aluminum nitride (000-1) contacted by titanium aluminum carbide 312 was studied in r2SCAN with HSE06 band edges (remark: this method failed its lab check), where its ΦBn equals 0.30 eV and its ΦBp equals 5.31 eV. Within r2SCAN+rVV10 with HSE06 band edges, hexagonal carbon(0001) on Y6WO12(10-11) (remark: this method failed a lab check: a barrier's change between two metals on one substrate) is found to have a ΦBn of 1.93 eV and a ΦBp of 2.49 eV. tantalum(110) on zinc silicon nitride (010), coincidence cell 2 was studied in r2SCAN+rVV10 with HSE06 band edges (remark: this method failed a lab check: a barrier's change between two metals on one substrate), where its ΦBn equals 1.85 eV and its ΦBp equals 3.03 eV. c-BN(110) contacted by VPt was studied in r2SCAN with HSE06 band edges (remark: this method failed its lab check), where its ΦBn equals 3.16 eV and its ΦBp equals 2.62 eV.